We ran r2SCAN+rVV10 on TaW₂ (No. 139) and found that its volume of the unit cell (6 atoms) is 97.94 Å³.

We ran GGA-PBE on antiperovskite Cr₃GaN and found that its volume of the unit cell (5 atoms) is 56.02 Å³.